Computed values

Calculations on NiGaAs (space group F-43m) with DFT-PBEsol yield a unit cell volume (12 atoms) of 181.8 Å³ and a volume per atom of 15.15 Å³.

Calculations on HfBaP₂ (space group R3̄m) with r2SCAN+SOC yield a unit cell volume (hexagonal axes, Z = 3) of 294.6 Å³ and a volume per atom of 24.55 Å³.